Simulation summary

| Compound | Symmetry | Theory | Result | measured |
|---|---|---|---|---|
| trigonal Tl₂Cd₃PoTe₃ | P3̄m1 | r²SCAN+rVV10 | density 7.13 g/cm³; energy above competing phases 53 meV/atom; cohesive energy 2.44 eV/atom | - |
| trigonal silver monoiodide (AgI) | P3̄m1 | r²SCAN+D4 | density 5.99 g/cm³ | AgI (α (hexagonal), P63mc): density = 5.683 g/cm³ (303 K) |
| Ag3InCl6 | P-31c | r²SCAN+rVV10 | density 4.59 g/cm³; energy above competing phases 11 meV/atom; cohesive energy 2.98 eV/atom | - |
| hexagonal In₃BO₃ | P6₃/m | r2SCAN | density 5.97 g/cm³; cohesive energy 4.62 eV/atom; states at Fermi level 0.183 per eV per atom | - |